CeCo3B2 (space group #191), (10-11) slab, Co termination above B and, on the other side, B termination above CeCo2 by DFT (r2SCAN) -> mean surface energy 2.13 J/m², mean tensile surface stress averaged over directions 2.7 N/m